| compound | symmetry | system | theory | remark | result |
|---|---|---|---|---|---|
| FrRbKAs | F-43m | (100) surface | DFT-r2SCAN | may be polar | surface energy 0.41 J/m2 |
| ZrVS4 | Cm | - | rVV10 | - | bulk modulus 48 GPa |
| O4 Ru1 | C2/c, #15 | under an applied pressure of 1.5 GPa | BEEF-vdW | - | calculated band gap 2.41 eV |
| Ag2 Ga2 S1 Se3 | C2, #5 | interstitial H atom (H_i) | r2SCAN with HSE06 band edges | - | transition level above valence band (+1/-1) 1.41 eV; transition level below conduction band (+1/-1) 0.24 eV |
| B2 Mg1 O4 | Pbcn, #60 | - | DFT-r2SCAN | - | rms displacement along one axis at 298 K (Mg) 0.103 Å; rms displacement along one axis at 298 K (B) 0.087 Å; rms displacement along one axis at 298 K (O) 0.098 Å |
| Cs1 Rb1 Te1 | P42/mmc, #131 | - | DFT-r2SCAN | - | lowest optical phonon at the zone centre (negative if imaginary) 40.40 cm⁻¹; mean electronic relative permittivity 3.253; long-wavelength refractive index (mean over directions) 1.804; birefringence (extraordinary less ordinary index) 0.000 |
| Ba1 Cu1 Sb2 | P4/nmm, #129 | - | r2SCAN+rVV10 | - | field gradient Vzz (Ba) -1.39 ×10²¹ V/m²; field gradient's asymmetry (Ba) 0.00; quadrupole coupling size (Ba) 7.93 MHz; highest NQR line (Ba) 3.96 MHz; field gradient Vzz (Cu) -0.36 ×10²¹ V/m²; field gradient's asymmetry (Cu) 0.00 |
| Ca1 Mn2 O9 P2 | Pnma, #62 | - | r2SCAN+U | - | magnetic moment 0.57 μB/atom |